First-principles data

At the r2SCAN meta-GGA level, Ca3PtZn in P21/c shows a convex hull distance ΔE_hull of 68 meV per atom, an E_coh per atom of 3.22 eV per atom, a DOS at the Fermi level of 0.62 per eV per atom, a bare Sommerfeld coefficient of 7.35 mJ/(mol K²), a crystallographic density Dx of 4.73 g/cm3 and a ΔHf (incl. SOC) of -0.529 eV per atom.
At the r2SCAN meta-GGA level, YScMg6 in P4/mmm shows a convex hull distance ΔE_hull of 5 meV per atom, an E_coh per atom of 2.36 eV per atom, a DOS at the Fermi level of 0.49 per eV per atom, a bare Sommerfeld coefficient of 9.28 mJ/(mol K²) and a crystallographic density Dx of 2.47 g/cm3.
According to r2SCAN meta-GGA, LaPt2In2 in I4/mmm has a convex hull distance ΔE_hull of 25 meV per atom, an E_coh per atom of 4.93 eV per atom, a DOS at the Fermi level of 0.64 per eV per atom, a bare Sommerfeld coefficient of 7.60 mJ/(mol K²), a crystallographic density Dx of 11.13 g/cm3 and a ΔHf (incl. SOC) of -0.895 eV per atom.
According to r2SCAN+rVV10, Sr12P5N2 in C2/m has a convex hull distance ΔE_hull of 57 meV per atom, an E_coh per atom of 3.69 eV per atom, a DOS at the Fermi level of 0.19 per eV per atom, a bare Sommerfeld coefficient of 8.6 mJ/(mol K²) and a crystallographic density Dx of 3.46 g/cm3.
At the r2SCAN meta-GGA level, Y8AgGe5 in I-4 shows a convex hull distance ΔE_hull of 53 meV per atom, an E_coh per atom of 4.79 eV per atom, a DOS at the Fermi level of 0.51 per eV per atom, a bare Sommerfeld coefficient of 16.8 mJ/(mol K²) and a crystallographic density Dx of 5.63 g/cm3.
At the r2SCAN meta-GGA level, SrMgPdZn2 in Imm2 shows a convex hull distance ΔE_hull of 40 meV per atom, an E_coh per atom of 2.50 eV per atom, a DOS at the Fermi level of 0.44 per eV per atom, a bare Sommerfeld coefficient of 5.15 mJ/(mol K²) and a crystallographic density Dx of 5.44 g/cm3.
At the r2SCAN meta-GGA level, Ti4GeC2As in P-6m2 shows a convex hull distance ΔE_hull of 32 meV per atom, an E_coh per atom of 6.04 eV per atom, a DOS at the Fermi level of 0.35 per eV per atom, a bare Sommerfeld coefficient of 6.48 mJ/(mol K²) and a crystallographic density Dx of 5.66 g/cm3.
According to r2SCAN meta-GGA, Y2Ir3Ga in R-3m has a convex hull distance ΔE_hull of 11 meV per atom, an E_coh per atom of 6.31 eV per atom, a DOS at the Fermi level of 0.51 per eV per atom, a bare Sommerfeld coefficient of 7.20 mJ/(mol K²), a crystallographic density Dx of 12.78 g/cm3 and a ΔHf (incl. SOC) of -0.890 eV per atom.
At the r2SCAN meta-GGA level, Y3Mg3Pd2Zn in P-62m shows a convex hull distance ΔE_hull of 15 meV per atom, an E_coh per atom of 3.57 eV per atom, a DOS at the Fermi level of 0.77 per eV per atom, a bare Sommerfeld coefficient of 16.38 mJ/(mol K²) and a crystallographic density Dx of 5.21 g/cm3.
At the r2SCAN meta-GGA level, YSc2MgC in P4/mmm shows a convex hull distance ΔE_hull of 35 meV per atom, an E_coh per atom of 4.66 eV per atom, a DOS at the Fermi level of 0.66 per eV per atom, a bare Sommerfeld coefficient of 7.75 mJ/(mol K²) and a crystallographic density Dx of 3.36 g/cm3.
According to r2SCAN meta-GGA, ZrAgAu in P21/m has a convex hull distance ΔE_hull of 26 meV per atom, an E_coh per atom of 4.37 eV per atom, a DOS at the Fermi level of 0.29 per eV per atom, a bare Sommerfeld coefficient of 2.04 mJ/(mol K²), a crystallographic density Dx of 11.69 g/cm3 and a ΔHf (incl. SOC) of -0.395 eV per atom.
At the r2SCAN meta-GGA level, La4MgCo in C2/c shows a convex hull distance ΔE_hull of 60 meV per atom, an E_coh per atom of 3.71 eV per atom, a DOS at the Fermi level of 0.95 per eV per atom, a bare Sommerfeld coefficient of 13.38 mJ/(mol K²) and a crystallographic density Dx of 5.73 g/cm3.